First-principles data

## intermetallic Li3Au2In3 (R3m, no. 160)
r2SCAN+rVV10 results
volume: 18 Å³/atom

## Sr2ZnBiN (strontium zinc bismuth nitride) (P4/mmm, no. 123)
r2SCAN meta-GGA results
interband ε2 (0.5 eV): 35
interband ε2 (0.75 eV): 19
interband ε2 (1 eV): 5.0
interband ε2 (1.25 eV): 3.7
interband ε2 (1.5 eV): 4.7
interband ε2 (2 eV): 8.2

## Cd(SeH)Br (C2/m, no. 12)
r2SCAN+rVV10 results
electrons per atom (filled shells, Br 4p): 5.6
band centre from the valence band top (filled shells, Br 4p): -1.87 eV

## CaCoAs2O7 (P21/c, no. 14)
r2SCAN+U shifted to the HSE06 gap results
refractive index at long wavelengths: 1.78
electronic permittivity: 3.16
refractive index at 589 nm: 1.81
birefringence at long wavelengths: 0.036
birefringence at 589 nm: 0.039
Abbe number: 41

## InP0.875Sb0.125/Zn0.3125Mg0.6875Se, pseudomorphic on InP(110)
HSE06 + SOC results
remark: this method failed a lab check: barrier for electrons
electron barrier from the first layer into the second: 0.576 eV

## intermetallic V4Cr3Ga (P4/mmm, no. 123)
r2SCAN meta-GGA results
log moment slope with log volume: 8.71
hydrostatic bulk modulus: 99.4 GPa

## film of orthorhombic BaAg2(112) on orthorhombic Rh2S3(010)
r2SCAN+rVV10 with HSE06 band edges results
remark: this method failed a lab check: a barrier's change between two metals on one substrate
electron barrier: 0.62 eV
hole barrier: 0.52 eV

## D03 Fe3Ga
r2SCAN+rVV10 results
net magnetic moment: 1.9 μB/atom

## NaLuSiO4 (Pnma, no. 62)
r2SCAN meta-GGA results
rms displacement along one axis at 298 K (Na): 0.103 Å
rms displacement along one axis at 298 K (Lu): 0.064 Å
rms displacement along one axis at 298 K (Si): 0.065 Å
rms displacement along one axis at 298 K (O): 0.082 Å

## LaCo2GeN (Cmcm, no. 63)
r2SCAN+DMFT at 600 K with a fixed double counting results
magnetic ions' share of the states at the poorer edge of the gap by DMFT, taken as 0 if there is no gap or a wide band sets it: 0.00 %

## ordered TiS0.4Se1.2Te0.4 (P3m1, no. 156), -1% biaxial strain parallel to (0001)
r2SCAN+rVV10 results
lattice constant a: 3.520 Å
lattice constant c: 31.14 Å
density: 5.131 g/cm³
mean distance to the nearest neighbour: 2.534 Å
shortest distance from Se to its first shell of neighbours: 2.505 Å
longest distance from Se to its first shell of neighbours: 2.567 Å

## Y2Rh3IrSi4 (yttrium rhodium iridium silicide) (P-4m2, no. 115)
r2SCAN meta-GGA results
mean interband ε2 from 800 to 2500 nm: 35